C20H14CuO10 (space group P-1, No. 2)
functional: r²SCAN+rVV10
magnetic moment: 1.00 μB per formula unit

HfTiP (space group Pnma)
functional: r2SCAN
remark: the magnetic order is undecided
total magnetic moment: 0.20 μB/formula unit

BrCsF2 (space group C2/m, No. 12)
functional: r²SCAN+rVV10
total spin moment: 0.00 μB per formula unit

GeSiTe2Zr2 (space group P-4m2, No. 115)
functional: r²SCAN+rVV10
magnetic moment: 0.00 μB/formula unit